Computed values

Crystal & Space group & Functional & Bulk elastic modulus [GPa] \\
\hline
cubic WCdSr$_2$O$_6$ & - & r²SCAN & 141 \\
In2Ga2AlAs5 & Imm2 & PET-OMAD-S+D3(BJ) (machine-learned potential) & 65 \\